Calculated properties

Q: What does r2SCAN give for Mg2Ru2Ge (P4/mbm, tetragonal)?
A: The G-modulus is 50.0 GPa, the E is 132 GPa, the Poisson coefficient is 0.32, the density is 6.46 g/cc, the bulk modulus B is 115 GPa and the universal elastic anisotropy (A_U) is 0.53.

Q: What does r2SCAN give for MgPtAl3 (P2_1/m, monoclinic)?
A: The lightness (L*) is 84, the a* value is 2, the CIELAB b* is -1 and the colour coordinate C* (CIELAB) is 2.

Task: estimate the PBEsol on HSE06 bands with spin–orbit coupling result for GaBAs2 (R3m, rhombohedral) (at 5 GPa).
Answer: electron mobility (directional average, 300 K) 374.9 cm²/Vs, ab-plane electron mobility μ_e at room temperature 361.2 cm²/Vs, electron mobility (∥ c, 300 K) 402.2 cm²/Vs, μ_p at room temperature (isotropic average) 1260 cm²/Vs, basal-plane μ_p at room temperature 1614 cm²/Vs and c-axis hole mobility at room temperature 550.8 cm²/Vs

Task: estimate the r2SCAN with spin–orbit coupling result for conduction electrons in Mg9Si5 (P6_3/m, hexagonal) (remark: The undoped crystal's own electrons and holes change the coefficient by 10 μV/K or more up to 10¹⁹ per cm³ at 300 K, up to 10²⁰ at 600 K and up to 10²⁰ at 900 K, and the second set's often at heavier doping and lower temperature too. Those values hang on the gap, and on giving electrons and holes the same relaxation time. r2SCAN usually makes a gap too narrow. HSE06 gives these bands a gap of 0.17 eV).
Answer: (S²σ/τ)_max at room temperature 14 ×10¹⁰ W/(m K² s), (S²σ/τ)_max at T = 600 K 36 ×10¹⁰ W/(m K² s) and (S²σ/τ)_max at T = 900 K 56 ×10¹⁰ W/(m K² s)

Q: What does r2SCAN+rVV10 give for K4Tb3YS8 (R-3m, rhombohedral)?
A: The V/N is 25.6 Å³ per atom.

Q: What does r2SCAN give for Sc4Rh12P (Im-3m)?
A: The electric field gradient V_zz at Sc is 0.68 ×10²¹ V/m², the Sc quadrupolar asymmetry parameter η_Q is 0.00, the absolute value of the nuclear quadrupole coupling constant of scandium is 3.62 MHz, the highest nuclear quadrupole resonance frequency of scandium is 0.776 MHz and the electric field gradient V_zz at P is 0.00 ×10²¹ V/m².

Task: estimate the r2SCAN result for ScFe (R-3m).
Answer: density 4.93 g/cc, formation energy ΔE_cp relative to the most competing phases 31 meV atom⁻¹, cohesive energy per atom 4.44 eV atom⁻¹ and N(E_F) 0.82 per eV per atom

Q: What does r2SCAN give for hexagonal Laves phase HfFe2?
A: The Fermi-level DOS projected onto Hf 5d orbitals (per eV per Hf atom) is 0.47 and the Fermi-level DOS projected onto Fe 3d orbitals (per eV per Fe atom) is 0.40.

Q: What does PBEsol give for the (010) Ca2CdSb2 surface (Pnma, orthorhombic) (6.9 Å film)?
A: The surface energy γ is 0.86 J/m^2.

Task: estimate the r2SCAN result for the (100) Pt2MoO7 surface (C2, monoclinic).
Answer: surface IP 7.07 eV

Task: estimate the r2SCAN result for MgCoSn4 (P4/mmm, tetragonal).
Answer: absolute value of the nuclear quadrupole coupling constant of cobalt 0.940 MHz, highest nuclear quadrupole resonance frequency of cobalt 0.201 MHz, electric field gradient V_zz at Sn 14.0 ×10²¹ V/m² and Sn quadrupolar asymmetry parameter η_Q 0.16

Q: What does r2SCAN+rVV10 give for CsNb6I11 (P6_322, hexagonal)?
A: The average atomic basin volume of cesium from Bader analysis is 43.0 Å3, the average atomic basin volume of niobium from Bader analysis is 16.3 Å3 and the average atomic basin volume of iodine from Bader analysis is 44.3 Å3.

Q: What does r2SCAN+SOC give for LaPt2CuSi2 (P-3m1, trigonal)?
A: The ΔE_f is -0.88 eV atom⁻¹.

Q: What does r2SCAN give for Tm2RuZn3 (R-3m)?
A: The ΔE_f is -0.46 eV atom⁻¹.

Task: estimate the r2SCAN with HSE06 band edges result for O(Sb) in half-Heusler ScPtSb.
Answer: emission FWHM at room temperature for electron capture in charge state -1 0.19 eV

Q: What does HSE06 with r2SCAN's spin-orbit shift give for a vertical BiTeCl/HfSeS heterostructure of monolayers?
A: The calculated band gap E_g of HfSeS is 1.41 eV and the calculated band gap E_g of BiTeCl is 1.54 eV.